Simulation summary

With r²SCAN, we obtain for Ba2Pt3Ga [Pmm2] a convex hull distance ΔE_hull of 75 meV atom⁻¹, a cohesion energy of 4.83 eV atom⁻¹, a total DOS at the Fermi energy of 0.50 per eV per atom, a bare Sommerfeld coefficient of 7.02 mJ/(mol K²), a crystallographic density Dx of 9.82 g/cc and a formation energy with SOC of -0.793 eV atom⁻¹.
Calculations on Mg5Pd2AuIn2 [P4/mbm] with r²SCAN yield a convex hull distance ΔE_hull of 81 meV atom⁻¹, a cohesion energy of 2.92 eV atom⁻¹, a total DOS at the Fermi energy of 0.33 per eV per atom, a bare Sommerfeld coefficient of 7.9 mJ/(mol K²), a crystallographic density Dx of 6.42 g/cc and a formation energy with SOC of -0.424 eV atom⁻¹.
Calculations on SrCu3 [R-3m] with r²SCAN yield a convex hull distance ΔE_hull of 0.0 meV atom⁻¹, a cohesion energy of 3.43 eV atom⁻¹, a total DOS at the Fermi energy of 0.35 per eV per atom, a bare Sommerfeld coefficient of 3.28 mJ/(mol K²) and a crystallographic density Dx of 5.85 g/cc.
Calculations on GaAl2Ge [R3m] with r²SCAN yield a convex hull distance ΔE_hull of 112 meV atom⁻¹, a cohesion energy of 3.36 eV atom⁻¹, a total DOS at the Fermi energy of 0.23 per eV per atom, a bare Sommerfeld coefficient of 2.12 mJ/(mol K²) and a crystallographic density Dx of 4.32 g/cc.
Calculations on Sc2Co3Si5 [C2/c] with r²SCAN yield a convex hull distance ΔE_hull of 0.0 meV atom⁻¹, a cohesion energy of 5.24 eV atom⁻¹, a total DOS at the Fermi energy of 0.28 per eV per atom, a bare Sommerfeld coefficient of 6.7 mJ/(mol K²) and a crystallographic density Dx of 4.99 g/cc.
With r²SCAN, we obtain for CaCuGa [Imm2] a convex hull distance ΔE_hull of 0.0 meV atom⁻¹, a cohesion energy of 3.33 eV atom⁻¹, a total DOS at the Fermi energy of 0.40 per eV per atom, a bare Sommerfeld coefficient of 2.82 mJ/(mol K²) and a crystallographic density Dx of 4.93 g/cc.
Calculations on TbPtSn [P-62m] with r²SCAN (remark: 4f levels left out) yield a convex hull distance ΔE_hull of 0.0 meV atom⁻¹, a total DOS at the Fermi energy of 0.29 per eV per atom, a bare Sommerfeld coefficient of 2.04 mJ/(mol K²), a crystallographic density Dx of 12.06 g/cc and a formation energy with SOC of -1.181 eV atom⁻¹.
With r²SCAN, we obtain for Ti2VRh9 [P4/mmm] a convex hull distance ΔE_hull of 0.0 meV atom⁻¹, a cohesion energy of 5.84 eV atom⁻¹, a total DOS at the Fermi energy of 0.64 per eV per atom, a bare Sommerfeld coefficient of 18.0 mJ/(mol K²) and a crystallographic density Dx of 10.78 g/cc.
Calculations on ZnHf4N2S [P-6m2] with r²SCAN yield a convex hull distance ΔE_hull of 113 meV atom⁻¹, a cohesion energy of 6.29 eV atom⁻¹, a total DOS at the Fermi energy of 0.29 per eV per atom, a bare Sommerfeld coefficient of 5.52 mJ/(mol K²), a crystallographic density Dx of 11.72 g/cc and a formation energy with SOC of -1.354 eV atom⁻¹.
With r²SCAN, we obtain for PdCu5 [C2/m] a convex hull distance ΔE_hull of 6 meV atom⁻¹, a cohesion energy of 3.99 eV atom⁻¹, a total DOS at the Fermi energy of 0.30 per eV per atom, a bare Sommerfeld coefficient of 4.20 mJ/(mol K²) and a crystallographic density Dx of 9.72 g/cc.
Calculations on SmPd2Ga2 [I4/mmm] with r²SCAN yield a convex hull distance ΔE_hull of 26 meV atom⁻¹, a total DOS at the Fermi energy of 0.67 per eV per atom, a bare Sommerfeld coefficient of 7.90 mJ/(mol K²) and a crystallographic density Dx of 8.97 g/cc.
With r²SCAN, we obtain for Ti5MnGa2 [I4/mmm] a convex hull distance ΔE_hull of 93 meV atom⁻¹, a cohesion energy of 4.32 eV atom⁻¹, a total DOS at the Fermi energy of 0.49 per eV per atom, a bare Sommerfeld coefficient of 9.12 mJ/(mol K²) and a crystallographic density Dx of 5.80 g/cc.
Calculations on ScV2Ru5B2 [Cmmm] with r²SCAN yield a convex hull distance ΔE_hull of 0.0 meV atom⁻¹, a cohesion energy of 6.26 eV atom⁻¹, a total DOS at the Fermi energy of 0.51 per eV per atom, a bare Sommerfeld coefficient of 12.0 mJ/(mol K²) and a crystallographic density Dx of 8.93 g/cc.
With r²SCAN, we obtain for Pd2ZnIn [Fm-3m] a convex hull distance ΔE_hull of 27 meV atom⁻¹, a cohesion energy of 3.58 eV atom⁻¹, a total DOS at the Fermi energy of 0.34 per eV per atom, a bare Sommerfeld coefficient of 3.20 mJ/(mol K²) and a crystallographic density Dx of 10.36 g/cc.
With r²SCAN, we obtain for Y5As4P [I4/m] a convex hull distance ΔE_hull of 3 meV atom⁻¹, a cohesion energy of 5.37 eV atom⁻¹, a total DOS at the Fermi energy of 0.08 per eV per atom, a bare Sommerfeld coefficient of 1.8 mJ/(mol K²) and a crystallographic density Dx of 5.29 g/cc.
Calculations on Zr2Pd2Cu2InGa [P-4m2] with r²SCAN yield a convex hull distance ΔE_hull of 43 meV atom⁻¹, a cohesion energy of 4.61 eV atom⁻¹, a total DOS at the Fermi energy of 0.35 per eV per atom, a bare Sommerfeld coefficient of 6.64 mJ/(mol K²) and a crystallographic density Dx of 8.95 g/cc.
With r2SCAN+rVV10, we obtain for La5Al2Te2 [Cmce] a convex hull distance ΔE_hull of 21 meV atom⁻¹, a cohesion energy of 4.75 eV atom⁻¹, a total DOS at the Fermi energy of 0.67 per eV per atom, a bare Sommerfeld coefficient of 14.13 mJ/(mol K²), a crystallographic density Dx of 5.79 g/cc and a formation energy with SOC of -1.011 eV atom⁻¹.
With r²SCAN, we obtain for Cu3TiS4 [P-43m] a convex hull distance ΔE_hull of 31 meV atom⁻¹, a cohesion energy of 4.26 eV atom⁻¹, a total DOS at the Fermi energy of 0.87 per eV per atom, a bare Sommerfeld coefficient of 16.48 mJ/(mol K²) and a crystallographic density Dx of 4.14 g/cc.
Calculations on FeIr3Ga2 [P4/mmm] with r²SCAN yield a convex hull distance ΔE_hull of 17 meV atom⁻¹, a cohesion energy of 5.65 eV atom⁻¹, a total DOS at the Fermi energy of 0.24 per eV per atom, a bare Sommerfeld coefficient of 3.42 mJ/(mol K²), a crystallographic density Dx of 15.57 g/cc and a formation energy with SOC of -0.340 eV atom⁻¹.
With r²SCAN, we obtain for MoGaGe [P3_212] a convex hull distance ΔE_hull of 20 meV atom⁻¹, a cohesion energy of 4.26 eV atom⁻¹, a total DOS at the Fermi energy of 0.62 per eV per atom, a bare Sommerfeld coefficient of 4.38 mJ/(mol K²) and a crystallographic density Dx of 8.78 g/cc.
Calculations on Mn3NiP2 [Pmc21] with r²SCAN yield a convex hull distance ΔE_hull of 0.0 meV atom⁻¹, a cohesion energy of 4.13 eV atom⁻¹, a total DOS at the Fermi energy of 0.16 per eV per atom, a bare Sommerfeld coefficient of 2.22 mJ/(mol K²) and a crystallographic density Dx of 6.24 g/cc.
Calculations on LaRh2Si [Cmcm] with r²SCAN yield a convex hull distance ΔE_hull of 0.0 meV atom⁻¹, a cohesion energy of 5.94 eV atom⁻¹, a total DOS at the Fermi energy of 0.40 per eV per atom, a bare Sommerfeld coefficient of 3.80 mJ/(mol K²) and a crystallographic density Dx of 8.22 g/cc.
With r²SCAN, we obtain for VCrFe [P4/nmm] a convex hull distance ΔE_hull of 0.0 meV atom⁻¹, a cohesion energy of 4.35 eV atom⁻¹, a total DOS at the Fermi energy of 0.42 per eV per atom, a bare Sommerfeld coefficient of 3.00 mJ/(mol K²) and a crystallographic density Dx of 6.97 g/cc.
With r²SCAN, we obtain for Ti2Co2Cu2GaAl [P-4m2] a convex hull distance ΔE_hull of 68 meV atom⁻¹, a cohesion energy of 4.51 eV atom⁻¹, a total DOS at the Fermi energy of 0.45 per eV per atom, a bare Sommerfeld coefficient of 8.40 mJ/(mol K²) and a crystallographic density Dx of 7.02 g/cc.